LiSc2Tc (Fm-3m, no. 225), (110) surface plane / DFT-r2SCAN / WF 3.70 eV
Nb3As2Se5 (I-43m) / DFT-HSE06 / heat of formation -0.80 eV per atom
NaSb(PO4)2 (C2/m, no. 12) / r²SCAN+rVV10 / volume 12.3 Å³/atom
FePSe (P21212) / DFT-r2SCAN / heat of formation -0.33 eV per atom
Sr2MnPtO6 (Fm-3m) / DFT-PBE / magnetic moment 0.38 μ_B/atom
ThSbAs (I4/mmm, no. 139) / DFT-r2SCAN / intrinsic resistivity at 300 K 17.1 uOhm cm
Sc2NbSb3 (R-3m, no. 166) / DFT-PBE / volume 24.6 Å³/atom
WNBr3 (P-421m, no. 113) / r²SCAN+rVV10 / magnetic moment 0.00 μ_B/atom
YRuCdH6 (R3m, no. 160) / DFT-r2SCAN / magnetic moment 0.00 μ_B/atom
Be3Sc2F12 (R-3c, no. 167) / PBE0 / volume 15.2 Å³/atom
delafossite LaCuO2 / DFT-HSE06 / calculated energy gap 3.87 eV
ordered GaSe0.5S0.5 (P3m1, no. 156), 2D slab, 1 monolayer / PBE+D3(BJ) / cleavage energy 0.29 J m⁻²